Calculated properties

[PBEsol] ScZn5 in P6/mmm: near-Fermi-level density of states (DOS, window half-width ≈ 0.2 eV) = 0.367 states/eV per atom
[TM] HfTiMoNi in P4mm: near-Fermi-level density of states (DOS, window half-width ≈ 0.2 eV) = 0.877 states/eV per atom, average Fermi velocity = 3.323 10⁵ m/s
[vdW-DF-C09] TaPCl in Cm, +1% biaxial strain in the (001) plane: near-Fermi-level density of states (DOS, window half-width ≈ 0.2 eV) = 0.354 states/eV per atom, strain energy = 1.699 meV/atom, average in-plane stress (tensile positive) = 1.562 GPa
[r²SCAN] Pd3Au in Pmm2: near-Fermi-level density of states (DOS, window half-width ≈ 0.2 eV) = 1.585 states/eV per atom, Drude ħω_p (rms average over x, y and z) = 4.839 eV, direction-averaged resistivity scaling figure of merit (ρ_0λ) = 7.512 10⁻¹⁶ Ω m², total-energy difference E − E_Pm-3m = 47.76 meV/atom
[LDA] V5Al in Cmmm: near-Fermi-level density of states (DOS, window half-width ≈ 0.2 eV) = 1.035 states/eV per atom
[optB88-vdW] germanium in Cmcm: near-Fermi-level density of states (DOS, window half-width ≈ 0.2 eV) = 0.478 states/eV per atom, average Fermi velocity = 12.90 10⁵ m/s
[rev-vdW-DF2] rock-salt TaC in Fm-3m, -0.8% biaxial strain in the (110) plane: near-Fermi-level density of states (DOS, window half-width ≈ 0.2 eV) = 0.307 states/eV per atom, average Fermi velocity = 9.656 10⁵ m/s, strain energy = 2.836 meV/atom, average in-plane stress (tensile positive) = -5.394 GPa
[TPSS] TaNbCN in R-3m, uniaxial strain ∥ [0001]: +2.4%: near-Fermi-level density of states (DOS, window half-width ≈ 0.2 eV) = 0.282 states/eV per atom
[HSE12s] Sr6GeN2 in C2/m: near-Fermi-level density of states (DOS, window half-width ≈ 0.2 eV) = 0.464 states/eV per atom
[mBEEF] Ca3Ag4In2 in C2/m: near-Fermi-level density of states (DOS, window half-width ≈ 0.2 eV) = 0.514 states/eV per atom
[r²SCAN] TiAuZn2, (110) slab, around 9 Å in thickness: near-Fermi-level density of states (DOS, window half-width ≈ 0.2 eV) = 0.549 states/eV per atom
[SOGGA] V3Re4Si in Pmmm, fixed V3Mn4Si cell: near-Fermi-level density of states (DOS, window half-width ≈ 0.2 eV) = 0.526 states/eV per atom
[r2SCAN+rVV10] NbVPt2 in P4/mmm: near-Fermi-level density of states (DOS, window half-width ≈ 0.2 eV) = 0.586 states/eV per atom, average Fermi velocity = 5.279 10⁵ m/s
[r²SCAN] WC-type ZrS in P-6m2, +1% biaxial strain in the (10-10) plane: near-Fermi-level density of states (DOS, window half-width ≈ 0.2 eV) = 0.078 states/eV per atom, strain energy = 2.948 meV/atom, average in-plane stress (tensile positive) = 2.704 GPa
[SCAN] TiPdAu in I4mm, -1% biaxial strain in the (110) plane: near-Fermi-level density of states (DOS, window half-width ≈ 0.2 eV) = 0.419 states/eV per atom, average Fermi velocity = 4.323 10⁵ m/s, strain energy = 3.874 meV/atom, average in-plane stress (tensile positive) = -4.220 GPa
[WC] Nb2MoIr in Fm-3m: near-Fermi-level density of states (DOS, window half-width ≈ 0.2 eV) = 0.875 states/eV per atom, average Fermi velocity = 3.948 10⁵ m/s
[r²SCAN] CaFe2B2 in I4/mmm, under an applied pressure of 2 GPa: near-Fermi-level density of states (DOS, window half-width ≈ 0.2 eV) = 0.409 states/eV per atom, spin polarization P close to the Fermi level = -66.69 %, largest single-site spin moment (m_max) = 1.146 μ_B
[SCAN] HfWRuC in P-6m2: near-Fermi-level density of states (DOS, window half-width ≈ 0.2 eV) = 0.424 states/eV per atom
[rMS-RPBEl] Si4GeC3 in P-43m: near-Fermi-level density of states (DOS, window half-width ≈ 0.2 eV) = 0.139 states/eV per atom
[HSE06] CoSn in P63/mmc: near-Fermi-level density of states (DOS, window half-width ≈ 0.2 eV) = 0.342 states/eV per atom, average Fermi velocity = 7.315 10⁵ m/s
[vdW-DF3-opt1] MgScRhPd in F-43m, (110) surface, 8.9 Å film (remark: doubtful): near-Fermi-level density of states (DOS, window half-width ≈ 0.2 eV) = 0.492 states/eV per atom
[HSE12] Y3ZnGa3Ge2 in P-62m: near-Fermi-level density of states (DOS, window half-width ≈ 0.2 eV) = 0.226 states/eV per atom
[WC] Zr3ScAu4 in I4mm: near-Fermi-level density of states (DOS, window half-width ≈ 0.2 eV) = 0.636 states/eV per atom
[rSCAN] Ir2Rh in I4/mmm: near-Fermi-level density of states (DOS, window half-width ≈ 0.2 eV) = 0.977 states/eV per atom, average Fermi velocity = 6.304 10⁵ m/s
[HISS] Sc5MnCu4 in P4/mmm, (110) surface, 4.5 Å film: near-Fermi-level density of states (DOS, window half-width ≈ 0.2 eV) = 0.557 states/eV per atom, spin polarization P close to the Fermi level = 16.40 %, largest single-site spin moment (m_max) = 4.215 μ_B
[PBEsol] Al4NPAs2 in P-42m, -2% biaxial strain parallel to (001): near-Fermi-level density of states (DOS, window half-width ≈ 0.2 eV) = 0.058 states/eV per atom, strain energy = 6.696 meV/atom, average in-plane stress (tensile positive) = -2.941 GPa
[vdW-DF] LaRuIrB2 in I-4m2: near-Fermi-level density of states (DOS, window half-width ≈ 0.2 eV) = 0.282 states/eV per atom
[PBEsol] Mn3Fe4Co in P2/m, under an applied pressure of 10 GPa: near-Fermi-level density of states (DOS, window half-width ≈ 0.2 eV) = 1.460 states/eV per atom, spin polarization P close to the Fermi level = 27.59 %, largest single-site spin moment (m_max) = 2.087 μ_B
[PBEsol+D3(BJ)] Cu4Al3 in R3m, (11-20)-oriented surface, film thickness 6.8 Å: near-Fermi-level density of states (DOS, window half-width ≈ 0.2 eV) = 0.318 states/eV per atom
[PBEsol] CaMgAgY in F-43m, uniaxial strain ∥ [110]: +3.6%: near-Fermi-level density of states (DOS, window half-width ≈ 0.2 eV) = 0.750 states/eV per atom, average Fermi velocity = 3.981 10⁵ m/s, strain energy = 5.902 meV/atom, uniaxial stress (+ tensile, − compressive) = 2.091 GPa
[GAM] SrMg2Zn2In2 in R-3m: near-Fermi-level density of states (DOS, window half-width ≈ 0.2 eV) = 0.368 states/eV per atom
[r2SCAN+rVV10] ScZr5Ru4 in P4/mmm: near-Fermi-level density of states (DOS, window half-width ≈ 0.2 eV) = 0.761 states/eV per atom